First-principles data

[r²SCAN] KTaF6 (R-3): V/N = 23.6 A^3/atom
[r2SCAN+rVV10] C12H19BiCl2N2 (P-1): hole mass along an axis tilted 24° from [1−11] = 5.0 m0, hole mass along an axis tilted 6° from [11−1] = 5.9 m0, hole mass along an axis tilted 10° from [011] = 36 m0
[a dielectric-dependent hybrid with spin–orbit coupling] β-Al0.5In0.25Ga1.25O3/β-Ga2O3 heterojunction (substrate: β-Al0.5Ga1.5O3(010)) (remark: this method failed a lab check: barrier for holes): Ev(β-Al0.5In0.25Ga1.25O3) - Ev(β-Ga2O3) = 0.157 eV
[HSE06] TmAgSn (P63mc) (remark: 4f levels left out): theoretical electronic band gap = 0.00 eV